chalcopyrite InCuTe2 was studied in r2SCAN+rVV10, where its field gradient Vzz (Cu) equals 0.106 ×10²¹ V/m², its field gradient's asymmetry (Cu) equals 0.00, its quadrupole coupling size (Cu) equals 0.564 MHz, its highest NQR line (Cu) equals 0.282 MHz, its field gradient Vzz (In) equals 0.73 ×10²¹ V/m² and its field gradient's asymmetry (In) equals 0.00.

Within r2SCAN+U, NiEuF5 (C2/c) is found to have a field gradient Vzz (Ni) of -2.72 ×10²¹ V/m², a field gradient's asymmetry (Ni) of 0.59, a quadrupole coupling size (Ni) of 10.6 MHz and a highest NQR line (Ni) of 5.62 MHz.

Within r2SCAN+rVV10, C6H12CuN2O8 (Fdd2) is found to have a field gradient Vzz (N) of 0.73 ×10²¹ V/m², a field gradient's asymmetry (N) of 0.93, a quadrupole coupling size (N) of 0.361 MHz, a highest NQR line (N) of 0.354 MHz, a field gradient Vzz (Cu) of -14.7 ×10²¹ V/m² and a field gradient's asymmetry (Cu) of 0.14.

Within r2SCAN, Al3AuNb2 (P63/mmc) is found to have a field gradient Vzz (Nb) of -5.34 ×10²¹ V/m², a field gradient's asymmetry (Nb) of 0.00, a quadrupole coupling size (Nb) of 41.3 MHz, a highest NQR line (Nb) of 6.88 MHz, a field gradient Vzz (Al) of 0.27 ×10²¹ V/m² and a field gradient's asymmetry (Al) of 0.48.

GaSrBa2 (P4/mmm) was studied in r2SCAN, where its field gradient Vzz (Ba) equals 2.93 ×10²¹ V/m², its field gradient's asymmetry (Ba) equals 0.00, its quadrupole coupling size (Ba) equals 16.7 MHz, its highest NQR line (Ba) equals 8.35 MHz, its field gradient Vzz (Sr) equals 1.71 ×10²¹ V/m² and its field gradient's asymmetry (Sr) equals 0.00.

Na2FeCO7P (P21/m) was studied in r2SCAN+U, where its field gradient Vzz (C) equals 3.00 ×10²¹ V/m², its field gradient's asymmetry (C) equals 0.36, its field gradient Vzz (P) equals -1.35 ×10²¹ V/m² and its field gradient's asymmetry (P) equals 0.29.

YMnTe3 (P21/m) was studied in r2SCAN+rVV10, where its field gradient Vzz (Y) equals 3.25 ×10²¹ V/m², its field gradient's asymmetry (Y) equals 0.73, its field gradient Vzz (Mn) equals -1.99 ×10²¹ V/m², its field gradient's asymmetry (Mn) equals 0.10, its quadrupole coupling size (Mn) equals 15.9 MHz and its highest NQR line (Mn) equals 4.75 MHz.

Within r2SCAN, Sc6PdSe3S2 (C2/m) is found to have a field gradient Vzz (S) of -0.24 ×10²¹ V/m², a field gradient's asymmetry (S) of 0.22, a quadrupole coupling size (S) of 0.397 MHz and a highest NQR line (S) of 0.200 MHz.

Cr2GaC (R-3m) was studied in r2SCAN, where its field gradient Vzz (Cr) equals 1.41 ×10²¹ V/m², its field gradient's asymmetry (Cr) equals 0.00, its quadrupole coupling size (Cr) equals 5.13 MHz, its highest NQR line (Cr) equals 2.56 MHz, its field gradient Vzz (Ga) equals -15.1 ×10²¹ V/m² and its field gradient's asymmetry (Ga) equals 0.00.

Pd2MgSc3 (P4/mmm) was studied in r2SCAN, where its field gradient Vzz (Mg) equals 0.64 ×10²¹ V/m², its field gradient's asymmetry (Mg) equals 0.00, its quadrupole coupling size (Mg) equals 3.10 MHz, its highest NQR line (Mg) equals 0.930 MHz, its field gradient Vzz (Pd) equals -1.88 ×10²¹ V/m² and its field gradient's asymmetry (Pd) equals 0.00.

Within r2SCAN, Pb5As3O9Cl (P63/m) is found to have a field gradient Vzz (As) of -26.8 ×10²¹ V/m², a field gradient's asymmetry (As) of 0.36, a quadrupole coupling size (As) of 202 MHz, a highest NQR line (As) of 103 MHz, a field gradient Vzz (Cl) of -0.84 ×10²¹ V/m² and a field gradient's asymmetry (Cl) of 0.00.

SnZn2Rh4Ge (P4/mmm) was studied in r2SCAN, where its field gradient Vzz (Rh) equals 2.33 ×10²¹ V/m², its field gradient's asymmetry (Rh) equals 0.51, its field gradient Vzz (Sn) equals -5.14 ×10²¹ V/m², its field gradient's asymmetry (Sn) equals 0.00, its field gradient Vzz (Ge) equals -1.64 ×10²¹ V/m² and its field gradient's asymmetry (Ge) equals 0.00.